Simulation summary

The 99Ru Mössbauer spectrum of Zr4RuN2 in Cmcm was studied in DFT-r2SCAN, where its isomer shift against Ru metal (Ru) equals 0.19 mm/s, its quadrupole coupling (Ru) equals -0.90 mm/s, its field gradient Vzz (Ru) equals -11.6 ×10²¹ V/m² and its field gradient's asymmetry (Ru) equals 0.63.
ScCuZn in P-6m2, No. 187 was studied in DFT-r2SCAN, where its absorption of a small sphere in water (400 to 700 nm) equals 27 μm²/μm³ and its absorption of a small sphere in water (700 to 1350 nm) equals 4.7 μm²/μm³.
The (210) face of GeBr2 in Fd-3m, No. 227 was studied in DFT-r2SCAN, where its surface energy equals 0.07 J/m2.
Within r2SCAN with HSE06 band edges, the point defect O_i in ferroelectric orthorhombic HfO2 is found to have a zero phonon line (electron capture at charge 0) of 3.55 eV and a relaxation energy (electron capture at charge 0) of 3.19 eV.
Within DFT-r2SCAN, the point defect H_i in Ni6GeSi2 in P-62m, No. 189 is found to have a binding energy of one added H atom of -0.57 eV, a volume that one added H atom takes up of 4.6 Å³ and a change of the cell's net moment with one H atom added of 0.00 μB.
Ag4Al5 in P-1 was studied in DFT-r2SCAN, where its elastic constant (C24) equals -1.0 GPa, its elastic constant (C25) equals -10.0 GPa, its elastic constant (C26) equals 1.5 GPa, its elastic constant (C34) equals 1.0 GPa, its elastic constant (C35) equals 1.1 GPa and its elastic constant (C36) equals -0.2 GPa.
MoAsO4 in Pna21, No. 33 was studied in r2SCAN+U, where its shear modulus equals 61 GPa and its Young's modulus equals 141 GPa.
ordered In0.5Al0.5N in Pmc21, No. 26 (evaluated at temperature T = 300 K) was studied in DFT-r2SCAN, where its median free path (heat carriers) equals 420 nm, its median speed (heat carriers) equals 3.5 km/s and its median lifetime (heat carriers) equals 120 ps.
Within DFT-r2SCAN, CaLaCo2Ge4 in Amm2, No. 38 is found to have a largest spin moment within a sphere of 0.90 μB.
Within DFT-r2SCAN, VCoSi on ZnO(10-10) is found to have an interface energy of 2.07 J/m².
Within DFT-r2SCAN, recoil-free γ-ray resonance absorption by iridium-193 in Rh8Ir2Pt in C2/m, No. 12 is found to have an isomer shift against Ir metal (Ir) of 0.67 mm/s.
Within DD-RSH-CAM, the point defect Be_Si in α-Si3N4 (multiplicity 6, Wyckoff letter c, fractional position 0.09, 0.83, 0.29) (remark: further charges may be stable) is found to have a transition level above valence band (0/-1) of 1.59 eV, a transition level below conduction band (0/-1) of 5.70 eV, a transition level above valence band (-1/-2) of 2.44 eV and a transition level below conduction band (-1/-2) of 4.86 eV.
Y3Al2 in P42/mnm, No. 136 was studied in DFT-r2SCAN, where its rms displacement at 298 K (Y, c) equals 0.092 Å, its rms displacement at 298 K (Y, perpendicular to c) equals 0.093 Å, its rms displacement at 298 K (Al, c) equals 0.102 Å and its rms displacement at 298 K (Al, perpendicular to c) equals 0.092 Å.
Within DFT-r2SCAN, HfNbMn in Imma, No. 74 is found to have a mean Bader basin volume (Hf) of 16.6 Å³, a mean Bader basin volume (Nb) of 19.7 Å³ and a mean Bader basin volume (Mn) of 17.0 Å³.
Within Boltzmann equation in r2SCAN, with Zn's mass set to 24.3, Mg3ZnO4 in Pm-3m (temperature: 300, grain: 20, mass of: Zn, mass: 24.3) is found to have a mean lattice thermal conductivity at 300 K by the Boltzmann equation in r2SCAN, with one element's mass changed of 39.82 W/(m K), a lattice thermal conductivity in its best direction at 300 K by the Boltzmann equation in r2SCAN, with one element's mass changed of 39.82 W/(m K), a lattice thermal conductivity in its worst direction at 300 K by the Boltzmann equation in r2SCAN, with one element's mass changed of 39.82 W/(m K), a ratio of the best direction's lattice thermal conductivity to the worst's at 300 K by the Boltzmann equation in r2SCAN, with one element's mass changed of 1.00, a mean lattice thermal conductivity with one isotope of each element at 300 K by the Boltzmann equation in r2SCAN, with one element's mass changed of 41.89 W/(m K) and a mean width of the phonons, as a share of their frequency, at 300 K by the Boltzmann equation in r2SCAN, with one element's mass changed of 1.06 %.
ordered WSe1.25Te0.75 in P3m1, No. 156 was studied in r2SCAN+D3(BJ), where its formation energy equals -0.39 eV/atom.